r2SCAN+rVV10 gives C8H10 (P2_1/c, No. 14) a hull distance of 100 meV/atom, a cohesive energy of the solid of 4.80 eV/atom and a calculated density of 1.17 g/cc.
When Si2ON2 (Cmc21) is measured, the formation enthalpy is -925 kJ/mol (sinoite, 298.15 K). r2SCAN meta-GGA gives sinoite (Si2ON2) a formation energy of -1.83 eV/atom.
r2SCAN meta-GGA gives La2YPt3Ge4 (P-4m2, No. 115) a calculated band gap including spin-orbit coupling of 0.00 eV.
r2SCAN with spin–orbit coupling predicts that p-type conduction in Sc(NH3)Br3 (P-1, No. 2) has a Seebeck coefficient α for a doping density of 1e+18/cm³ at 900 K of 724 uV/K, a Seebeck coefficient α for a doping density of 1e+19/cm³ at 900 K of 526 uV/K, a Seebeck coefficient α for a doping density of 1e+20/cm³ at 900 K of 329 uV/K and a Seebeck coefficient α for a doping density of 1e+21/cm³ at 900 K of 144 uV/K.
HSE06 with spin–orbit coupling predicts that electrons in LuBiO3 (Pnma) has a Seebeck coefficient α for a doping density of 1e+18/cm³ at room temperature of -608 uV/K, a Seebeck coefficient α for a doping density of 1e+19/cm³ at room temperature of -414 uV/K, a Seebeck coefficient α for a doping density of 1e+20/cm³ at room temperature of -240 uV/K and a Seebeck coefficient α for a doping density of 1e+21/cm³ at room temperature of -94 uV/K.
r2SCAN+rVV10 predicts that K4CuP2S8 (P-1) has a ΔE to next VB (same spin) of 0.59 eV.
r2SCAN meta-GGA gives LiCeZr2N4 (Cmcm, No. 63) a net magnetic moment μ of 0.00 Bohr magnetons per atom.
r2SCAN meta-GGA gives GdLuAs2 (R-3m) a net magnetic moment μ of 1.75 Bohr magnetons per atom.
r2SCAN with spin–orbit coupling predicts that conduction-band electrons in GaGeAsSe (P3m1, No. 156) (remark: The undoped crystal's own electrons and holes change the coefficient by 10 μV/K or more up to 10¹⁸ per cm³ at 900 K, and the second set's often at heavier doping and lower temperature too. Those values hang on the gap, and on giving electrons and holes the same relaxation time. r2SCAN usually makes a gap too narrow. HSE06 gives these bands a gap of 1.10 eV) has a max. power factor/τ (T = 300 K) of 20 ×10¹⁰ W/(m K² s), a max. power factor/τ (T = 600 K) of 58 ×10¹⁰ W/(m K² s) and a max. power factor/τ (T = 900 K) of 98 ×10¹⁰ W/(m K² s).
WC predicts that ordered Mg0.25Zn0.75Se0.75Te0.25 (P3m1, No. 156) (+1% equibiaxial strain in (11-20)) has a volume per atom of 24.9 Å³/atom.
r2SCAN meta-GGA predicts that Pt3Al2 (P-3m1, No. 164) has a formation energy of -0.92 eV/atom.
r2SCAN meta-GGA predicts that Pt2Si (I4/mmm, No. 139) (calculated at 300 K) has a median free path of the heat carriers of 33 nm, a thermal-conductivity-weighted median phonon group velocity of 2.1 km/s and a median τ of heat-carrying phonons of 14 ps.
Measurements on NaInSi2O6 (C2/c) find a density of 4.13 g/cm³ (pyroxene, calculated from X-ray cell). r2SCAN+rVV10 gives NaInSi2O6 pyroxene a calculated density of 4.18 g/cc, an energy relative to competing phases of -28 meV/atom and a cohesive energy of the solid of 5.74 eV/atom.
r2SCAN+rVV10 predicts that ReTeSCl4 (I-4, No. 82) has a principal component of the electric field gradient at the sulfur site of -5.95 ×10²¹ V/m², an EFG asymmetry parameter η at the S site of 0.15, a magnitude of the S quadrupole coupling constant of 9.98 MHz and a highest ν_NQR(S) of 5.01 MHz.
r2SCAN+rVV10 predicts that Mg5MnSb4 (P3m1, No. 156) (remark: without LO-TO splitting) has a maximum zone-center phonon frequency (no LO-TO splitting) of 258 1/cm.
r2SCAN meta-GGA predicts that La2CoGaC (P4/mmm) has an imaginary part of the interband dielectric function at 0.5 eV of 78, an imaginary part of the interband dielectric function at 0.75 eV of 56, an imaginary part of the interband dielectric function at 1 eV of 37, an imaginary part of the interband dielectric function at 1.25 eV of 25, an imaginary part of the interband dielectric function at 1.5 eV of 28 and an imaginary part of the interband dielectric function at 2 eV of 15.